{"compound": "CdCl2", "space_group": "P-3m1", "method": "r2SCAN+rVV10", "mean Bader basin volume (Cd) [Å³]": 15.8, "mean Bader basin volume (Cl) [Å³]": 29.0}
{"compound": "Ir2Zn2Ga", "space_group": "P4/mbm", "method": "r2SCAN meta-GGA", "mean Bader basin volume (Ir) [Å³]": 19.7, "mean Bader basin volume (Zn) [Å³]": 12.0, "mean Bader basin volume (Ga) [Å³]": 12.9}
{"compound": "RhPt5Sn2", "space_group": "Pbam", "method": "r2SCAN meta-GGA", "mean Bader basin volume (Rh) [Å³]": 15.2, "mean Bader basin volume (Pt) [Å³]": 17.3, "mean Bader basin volume (Sn) [Å³]": 13.6}
{"compound": "Ba3Pd", "space_group": "Imm2", "method": "r2SCAN+rVV10", "mean Bader basin volume (Ba) [Å³]": 47.8, "mean Bader basin volume (Pd) [Å³]": 46.5}